First-principles data

Formula  Symmetry  Theory  Result
Cd21NiSe22  P-1  DFT-HSE06  cell volume (44 atoms) 1034 Å³
orthorhombic TiIrO4  Cmmm  MACE-MPA-0 (machine-learned potential)  cell volume (Z = 2) 133.1 Å³
monoclinic YAgSn2S4  P2/m  PET-OMat-S (machine-learned potential)  cell volume 187.0 Å³; number of atoms in the cell 8; volume per atom 23.38 Å³
tetragonal CrFe2ScN  P4/mmm  PET-OMat-S (machine-learned potential)  cell volume 58.62 Å³; number of atoms in the cell 5
orthorhombic V3Cr2W3  Fmmm  DFT-PBEsol  cell volume (32 atoms) 436.6 Å³; volume per atom 13.64 Å³
cubic YCuO3  Pm-3m  DFT (LDA)  cell volume 50.49 Å³; number of formula units Z 1
SnPtS2Se2  P-6m2  SCAN+rVV10  cell volume (6 atoms) 131.7 Å³
monoclinic SrCuMnF7  C2/c  DFT-r2SCAN  cell volume 573.2 Å³; number of formula units Z 4
cubic Cs2CuRhF6  Fm-3m  WC  cell volume 597.4 Å³; number of formula units Z 4
tetragonal Sr2AgAu3As4  P-4m2  DFT-r2SCAN  cell volume (10 atoms) 222.0 Å³
triclinic InSi  P-1  DFT-r2SCAN  cell volume (Z = 36) 1670 Å³; volume per atom 23.20 Å³
monoclinic RhIr2Te4Se2  C2/m  DFT-PBEsol  cell volume 394.2 Å³; number of formula units Z 2